SevenNet-0+D3(BJ) (machine-learned potential) run on tetragonal BTO (space group #99) finished: unit cell volume = 65.56 Å³, number of atoms in the cell = 5
PBE+D3(BJ) run on CsK2Na (space group P4/mmm) finished: unit cell volume = 275.4 Å³, number of formula units Z = 1
r²SCAN run on Ge2SiC (space group P-4m2) finished: unit cell volume (Z = 1) = 65.59 Å³
N12 run on rock salt lutetium monoselenide (space group #225) (remark: doubtful: it relaxed to a cell whose proportions differ from the given one's by over 8%) finished: unit cell volume = 172.6 Å³, number of formula units Z = 4
r²SCAN run on RuCoNiGe6 (space group #156) finished: unit cell volume = 140.0 Å³, number of atoms in the cell = 9
r²SCAN run on LaMnSb2 (space group #129) finished: unit cell volume = 214.2 Å³, number of atoms in the cell = 8
PBEsol run on Pb5S2SeTe2 (space group #12) finished: unit cell volume = 582.5 Å³, number of atoms in the cell = 20, volume per atom = 29.12 Å³
LDA run on K5Sr2Bi3 (space group #139) finished: unit cell volume = 803.9 Å³, number of formula units Z = 2
PET-OMat-S (machine-learned potential) run on TiRh8 (space group #139) finished: unit cell volume (Z = 2) = 255.1 Å³, volume per atom = 14.17 Å³
MACE-MPA-0 (machine-learned potential) run on CsKFe4As4 (space group #65) finished: unit cell volume = 420.1 Å³, number of atoms in the cell = 20
PBEsol run on SrBi3 (space group #221) (remark: doubtful) finished: unit cell volume = 124.0 Å³, number of atoms in the cell = 4
r2SCAN+D4 run on filled skutterudite CaFe4Sb12 finished: unit cell volume = 767.7 Å³, number of atoms in the cell = 34